{"formula": "Al2Ir3Ti", "sg": "P4/mmm", "xc": "DFT-r2SCAN", "energy above the convex hull [meV per atom]": 32, "E_coh [eV/atom]": 6.57, "DOS at the Fermi level [per eV per atom]": 0.31, "γ_bare [mJ/(mol K²)]": 4.44, "density [g/cm³]": 13.48, "formation energy E_f calculated with spin–orbit coupling (SOC) [eV/atom]": -1.010}